Ca3LaZn8 [P3m1, trigonal]
functional: r²SCAN
interband ε2 (0.5 eV): 77
interband ε2 (0.75 eV): 51
interband ε2 (1 eV): 47
interband ε2 (1.25 eV): 40
interband ε2 (1.5 eV): 34
interband ε2 (2 eV): 18

NbMo2CrO6 [R3, rhombohedral]
functional: r2SCAN+rVV10
remark: doubtful
density of states within about 0.2 eV of the Fermi level: 0.174 states/eV per atom
spin polarisation near the Fermi level: -99.36 %
largest spin moment on one atom: 2.326 μB

Mg2MnTe3 [Cc, monoclinic]
functional: r2SCAN+rVV10
vibrational free energy (50 K): 26 meV/atom
vibrational free energy (100 K): 20 meV/atom
vibrational free energy (200 K): -5 meV/atom
vibrational free energy (298 K): -40 meV/atom
vibrational free energy (600 K): -193 meV/atom
vibrational free energy (1000 K): -455 meV/atom

FeSi-type osmium monosilicide, holes in the valence band
functional: r2SCAN + spin-orbit coupling
remark: The undoped crystal's own electrons and holes change the coefficient by 10 μV/K or more up to 10¹⁸ per cm³ at 300 K, up to 10²⁰ at 600 K and up to 10²⁰ at 900 K, and the second set's often at heavier doping and lower temperature too. Those values hang on the gap, and on giving electrons and holes the same relaxation time. HSE06 gives these bands a gap of 0.77 eV
Seebeck coefficient at 600 K (doping 1e+18 per cm³): 67 μV/K
Seebeck coefficient at 600 K (doping 1e+19 per cm³): 126 μV/K
Seebeck coefficient at 600 K (doping 1e+20 per cm³): 250 μV/K
Seebeck coefficient at 600 K (doping 1e+21 per cm³): 106 μV/K